DFT results

Crystal  Space group  Functional  Unit-cell volume [Å³]  Number of formula units Z
GaCrF6  P3  HSE06  294.9  3